NbAl₃Sr₃Si₂O₁₄ in P321, trigonal, temperature: 300 K | DFT (r2SCAN) | median mean free path Λ of thermal energy carriers: 14 nm | v_median of heat-carrying phonons: 2.9 km/s | median lifetime of the phonons responsible for heat conduction: 5.2 ps